## CsAgCl2 [Cccm]
r²SCAN results
volume of the conventional unit cell: 518.2 Å³
number of atoms in the cell: 16